[r²SCAN] Ta2Mo2C3 [C2/m]: unit cell volume (14 atoms) = 166.9 Å³, volume per atom = 11.92 Å³
[r²SCAN+rVV10] cesium sodium aluminum chloride CsNaAl2Cl8 [R-3, no. 148]: unit cell volume (hexagonal axes, 36 atoms) = 985.7 Å³
[vdW-DF3-opt1] BaSrCa2Zn4Sn4 [C2/m, no. 12]: unit cell volume = 619.2 Å³, number of formula units Z = 2
[r²SCAN] molybdenum osmium silicide Mo5OsSi12 [C2/m, no. 12]: unit cell volume = 478.1 Å³, number of atoms in the cell = 36
[r²SCAN+rVV10] CsAg2AtCl2 [P2_1/m, no. 11]: unit cell volume = 381.2 Å³, number of formula units Z = 2
[LDA] rock-salt titanium nitride [Fm-3m, no. 225]: unit cell volume (Z = 4) = 72.56 Å³
[rigid-ion Morse (force field)] CaZrO3 [P3m1]: unit cell volume (5 atoms) = 64.44 Å³, volume per atom = 12.89 Å³
[r²SCAN] SrPt3Ge2 [P63/mmc]: unit cell volume (Z = 2) = 232.1 Å³
[r²SCAN] cesium lead antimonide Cs2PbSb2 [Ibam, no. 72]: unit cell volume = 993.0 Å³, number of formula units Z = 4
[GGA-PBE] barium molybdenum arsenide BaMo2As2 [I4/mmm, no. 139]: unit cell volume (Z = 2) = 224.3 Å³, volume per atom = 22.43 Å³
[SevenNet-l3i5 (machine-learned potential)] Zn2HfSnO6 [R3]: unit cell volume (hexagonal axes, 30 atoms) = 354.7 Å³
[PET-MAD-S 1.6 (machine-learned potential)] stannite Cu2ZnGeSe4 [I-42m]: unit cell volume (Z = 2) = 349.5 Å³, volume per atom = 21.84 Å³
[LDA] rhombohedral potassium niobate: unit cell volume (hexagonal axes, Z = 3) = 191.4 Å³
[r²SCAN] niobium iron phosphide Nb4FeP [P4/mcc, no. 124]: unit cell volume (12 atoms) = 189.8 Å³
[r²SCAN+rVV10] Zn2PoO3Cl2 [Pna2_1, no. 33]: unit cell volume = 557.4 Å³, number of formula units Z = 4
[r²SCAN+D3(BJ)] C10H24Cu2N4O8 [P-1, no. 2] (remark: not the ground state): unit cell volume (48 atoms) = 398.3 Å³
[GGA-PBEsol] intermetallic Zr5FeZn4 [P4/mmm, no. 123]: unit cell volume = 173.6 Å³, number of atoms in the cell = 10, volume per atom = 17.36 Å³
[HSE06+D3] AgCdGaTe3 [I-42d]: unit cell volume = 1469 Å³, number of atoms in the cell = 48, volume per atom = 30.60 Å³
[r²SCANh] melilite-type Sr2MgGe2O7: unit cell volume (24 atoms) = 353.3 Å³
[PET-MAD-S 1.6 (machine-learned potential)] IrRhZnSn [F-43m]: unit cell volume (16 atoms) = 239.8 Å³
[r²SCAN] MnNi7 [Im-3m]: unit cell volume (Z = 2) = 175.2 Å³, volume per atom = 10.95 Å³
[r²SCAN] intermetallic Sr3Ir4Sn4 [I-43m, no. 217]: unit cell volume (22 atoms) = 533.9 Å³
[HISS] intermetallic Au4Ag3 [I4/mmm, no. 139]: unit cell volume (Z = 2) = 246.1 Å³, volume per atom = 17.58 Å³
[PET-OMat-S (machine-learned potential)] titanium cobalt silicide TiCoSi [P-62m, no. 189]: unit cell volume = 116.7 Å³, number of formula units Z = 3